Calculated properties

Compound	Symmetry	Theory	Result
CuRb2SbSe4	No. 11	r2SCAN meta-GGA	cell volume V 556.5 Å³; number of formula units Z 2
ordered Mg0.5Hg0.5Se	No. 122	GGA-PBEsol	unit cell volume (16 atoms) 438.7 Å³
Li2NaBN2	No. 139	r2SCAN meta-GGA	cell volume 123.9 Å³; number of formula units Z 2
ScGaN2	R-3m	r2SCAN meta-GGA	unit-cell volume (hexagonal axes) 250.8 Å³; number of atoms in the cell 24; volume per atom 10.45 Å³